First-principles data

Calculations on PbHgF6 (R-3, no. 148) with r²SCAN shifted to the HSE06 gap yield an onset of direct absorption at 1 per μm of 3.68 eV, a computed onset above band gap of 0.60 eV, an onset of direct absorption at 10 per μm of 4.66 eV, a direct absorption at 589 nm of 0.00 per μm and an efficiency of an ideal solar cell 0.5 μm thick by direct absorption of 1.1 %.
Calculations on CaScZn10 (Pmmm, no. 47) with DFT-r2SCAN yield a volume of 16.3 Å³/atom.